Simulation summary

formula & space group & system & theory & remark & result \\
\hline
AgCuLa$_2$O$_2$Te$_2$ & P$\bar{4}$m2, No. 115 & - & DFT-r2SCAN & - & position of the strongest Raman peak 66 cm⁻¹; % of total integrated Raman intensity in the dominant peak 30; scattering efficiency of the most intense Raman band 740 ×10⁻⁹ per cm per sr; Raman efficiency summed over all modes 2500 ×10⁻⁹ per cm per sr; average high-frequency dielectric constant ε$_∞$ 7.68 \\
LiCrO2 & C2/m & - & DFT-HSE06 & - & calculated bandgap 4.67 eV \\
Ca$_5$Sr$_3$Te$_8$ & R$\bar{3}$m, No. 166 & - & r2SCAN+rVV10 & - & avg. Bader charge (Sr) 1.47 e; avg. Bader charge (Ca) 1.49 e; avg. Bader charge (Te) -1.48 e \\
Mg$_2$Pd$_2$RhZn$_5$ & P4/mbm, No. 127 & - & DFT-r2SCAN & - & ρλ along the worst axis 18.0 ×10⁻¹⁶ Ω m² \\
GdO$_9$Ta$_3$ & P$\bar{1}$, No. 2 & - & DFT-r2SCAN & - & Gd spin moment magnitude (with SOC) 6.84 μ_B \\
Ca$_4$Cu$_3$Ga & Pmm2, No. 25 & - & DFT-r2SCAN & - & 3d-projected electron count per Cu site in the occupied bands 9.8; centre of gravity of the occupied Cu 3d states with respect to the Fermi energy -3.05 eV; 4s-projected electron count per Ga site in the occupied bands 1.7; centre of gravity of the occupied Ga 4s states with respect to the Fermi energy -6.09 eV; 4p-projected electron count per Ga site in the occupied bands 3.2; centre of gravity of the occupied Ga 4p states with respect to the Fermi energy -1.78 eV \\
YIn2GeTe4 & P2/m & - & r2SCAN+rVV10 & - & electric field gradient (EFG) V$_{zz}$ at yttrium nuclei -0.69 ×10²¹ V/m²; Y quadrupolar asymmetry parameter η$_Q$ 0.22; electric field gradient (EFG) V$_{zz}$ at germanium nuclei 2.78 ×10²¹ V/m²; Ge quadrupolar asymmetry parameter η$_Q$ 0.47; magnitude of the Ge quadrupole coupling constant 13.2 MHz; highest nuclear quadrupole resonance frequency of germanium 2.15 MHz \\
MgPd$_2$Zn$_2$Zr$_2$ & C2/m, No. 12 & - & DFT-r2SCAN & - & mean atomic volume 17.4 A^3/atom \\
NiO$_7$P$_2$ & P$\bar{1}$, No. 2 & - & r2SCAN+U & - & C11 107 GPa; C12 27.0 GPa; C13 22.6 GPa; C22 132 GPa; C23 26.3 GPa; C33 70.8 GPa \\
K$_3$LiNa$_2$O$_6$Te & Cc, No. 9 & - & DFT-r2SCAN & - & electric field gradient (EFG) V$_{zz}$ at lithium nuclei 0.21 ×10²¹ V/m²; Li quadrupolar asymmetry parameter η$_Q$ 0.91; magnitude of the Li quadrupole coupling constant 0.203 MHz; highest nuclear quadrupole resonance frequency of lithium 0.115 MHz; electric field gradient (EFG) V$_{zz}$ at tellurium nuclei -4.66 ×10²¹ V/m²; Te quadrupolar asymmetry parameter η$_Q$ 0.42 \\
AuCu$_4$Zn$_4$ & I4/mmm, No. 139 & - & DFT-r2SCAN & - & formation energy from the elements -0.09 eV per atom \\
ScZn$_{11}$ & I4$_1$/amd, No. 141 & - & DFT-r2SCAN & - & nearest-neighbour Zn–Zn distance 2.50 Å; minimum scandium–zinc bond distance d$_{min}$ 3.16 Å \\
α-quartz silica & - & H interstitial neighboring a S-for-O substitution & DFT-r2SCAN & the host may rearrange around S_O–H_i(+2) & binding energy of the complex (S$_{\mathrm{O}}^{+}$ + H$_{\mathrm{i}}^{+}$ ⇌ (S$_{\mathrm{O}}$–H$_{\mathrm{i}}$)$^{2+}$, energy cost of separating the pair) -0.99 eV \\
Ga$_4$Pd$_3$RhSr$_2$ & P$\bar{4}$m2, No. 115 & - & DFT-r2SCAN & - & optical reflectivity R at 450 nm 55 %; optical reflectivity R at 550 nm 67 %; optical reflectivity R at 633 nm 68 %; optical reflectivity R at 650 nm 68 % \\
AuCu$_3$S$_2$ & P1, No. 1 & - & DFT-r2SCAN & - & energy separation between the two highest valence bands 0.52 eV \\
Na3MgHP2O8 & P-1 & electrons & HSE06 + SOC & - & maximum power factor per unit relaxation time (PF/τ) at room temperature 2.9 ×10¹⁰ W/(m K² s); maximum power factor per unit relaxation time (PF/τ) at 600 K 8.1 ×10¹⁰ W/(m K² s); maximum power factor per unit relaxation time (PF/τ) at 900 K 15 ×10¹⁰ W/(m K² s) \\
CuPS$_4$Sr (112) & I$\bar{4}$, No. 82 & outermost layer S, subsurface 2 S, from the bulk band edges & DFT-HSE06 & - & surface electron affinity (EA) 2.73 eV \\
WMo2Se4S2 & P3m1 & - & DFT-HSE06 & - & calculated smallest direct gap 1.32 eV; calculated band gap with SOC 1.13 eV; calculated direct band gap with SOC 1.21 eV \\
Fe$_6$Ge$_6$Mn & P6/mmm, No. 191 & uniaxial strain ∥ [11$\bar{2}$0]: -2% & PBEsol+DMFT & - & maximum PM-phase persistent d-shell moment 3.624 μ_B; largest instantaneous d-shell magnetic moment 3.752 μ_B \\
BeCdS$_2$ & Pna2$_1$, No. 33 & Be vacancy & r2SCAN with HSE06 band edges & further charges may be stable & 0–0 transition energy for electron capture starting from charge state -1 2.07 eV; Franck–Condon shift for electron capture at charge -1 0.52 eV; average phonon energy for electron capture in charge state -1 37 meV; S (Huang–Rhys, lower bound) for e⁻ capture at q = -1 13.9; classical energy barrier to non-radiative electron capture by the defect in charge state -1 1.16 eV; photoluminescence peak energy for radiative recombination of a conduction-band electron with the defect in charge state -1 1.55 eV \\
AsBaCs & P4/nmm, No. 129 & - & PBEsol on HSE06 bands + SOC & - & direction-averaged μ$_e$ at room temperature 134.3 cm²/(V s); μ$_n$ (⊥ c, T = 300 K) 136.8 cm²/(V s); 300 K electron mobility along the crystallographic c-axis 129.3 cm²/(V s) \\
Cl$_2$Pb$_3$S$_2$ & C2/m, No. 12 & - & DFT-r2SCAN & - & mean atomic volume 32.2 A^3/atom \\
AsGa$_5$P$_4$ & R3m, No. 160 & - & DFT-HSE06 & - & electron effective mass m* 0.31 m_0 \\
palladium selenate (PdSeO$_4$) & C2/c, No. 15 & C-for-O substitution, 8f position, fractional coordinates 0.02, 0.23, 0.08, with the compound's decomposition products as reservoirs & r2SCAN with HSE06 band edges & - & formation energy (E$_F$ = E$_g$/2) 5.35 eV \\
FrSbBrF3 & P-1 & 121Sb Mössbauer spectrum & DFT-r2SCAN & - & chemical isomer shift of antimony with respect to InSb -5.54 mm/s; quadrupole coupling eQV_zz at the Sb site 13.92 mm/s; electric field gradient (EFG) V$_{zz}$ at antimony nuclei -31.8 ×10²¹ V/m²; Sb quadrupolar asymmetry parameter η$_Q$ 0.17 \\
Fe$_6$Ga$_6$Zr & Immm, No. 71 & - & DFT-r2SCAN & - & Drude plasma energy ħΩ_p 2.92 eV; rms band velocity at the Fermi level 3.56 ×10⁵ m/s; ρλ 22.9 ×10⁻¹⁶ Ω m²; lowest plasma frequency ω$_p$ 2.64 eV; maximum Drude plasma frequency 3.18 eV; resistivity scaling figure of merit ρλ for the best axis 21.6 ×10⁻¹⁶ Ω m² \\
Mo$_2$S$_4$Te$_2$W & Cm, No. 8 & uniaxial strain ∥ [010]: -1% & r2SCAN+D3(BJ) & - & E$_{strain}$ 1.184 meV per atom; stress along the uniaxial loading direction (positive for tension) -1.878 GPa \\
BBeO$_5$Ta & P2$_1$/c, No. 14 & - & DFT-r2SCAN & - & net magnetization 0.00 μ_B/atom \\
AsSbZr & C2/m, No. 12 & - & r2SCAN+rVV10 & - & calculated density 7.28 g cm⁻³; formation energy ΔE$_{cp}$ relative to the most competing phases 68 meV per atom; cohesion energy 4.78 eV per atom; Fermi-level density of states 0.23 per eV per atom \\
YMgPtCu & F-43m & - & DFT-r2SCAN & - & PDOS(E$_F$) of yttrium 4d orbitals per eV per atom of Y 1.03; PDOS(E$_F$) of platinum 5d orbitals per eV per atom of Pt 0.20; PDOS(E$_F$) of copper 3d orbitals per eV per atom of Cu 0.086 \\
amorphous Al$_{0.5}$N$_{0.5}$ & - & N vacancy, mean of the individual site values, E$_F$ at the valence band top, Δμ = 0 relative to the N$_2$ molecule & DFT-HSE06 & this method failed its lab check in oxides; a learned potential made the glass & formation energy in charge state +3 -1.07 eV; formation energy in charge state +2 0.16 eV; formation energy in charge state +1 1.19 eV; formation energy in charge state 0 4.09 eV \\
IrMoNbTi & F$\bar{4}$3m, No. 216 & - & DFT-PBEsol & - & softest optical mode frequency at q = 0 (negative if unstable) 157.6 cm⁻¹; electron-phonon interaction constant lambda 0.672; electron mean free path at room temperature 7.313 nm \\